DFT results

tetragonal Ti2Co2IrPtZn2 [P-4m2, no. 115] / r²SCAN / E_above_hull 0.0 meV/atom / crystal binding energy relative to isolated atoms 4.92 eV per atom / DOS(EF) 0.31 per eV per atom / γ_bare 5.84 mJ/(mol K²) / mass density 11.24 g/cm³ / ΔEf with SOC -0.596 eV per atom